Simulation summary

1. LiTh2CCl2 in P-3m1, face: (0 0 1): r2SCAN, with faces that PET-OMat relaxed and DFT didn't E_form (5 nm NP, MLFF-only slab relaxation) -1.344 eV/atom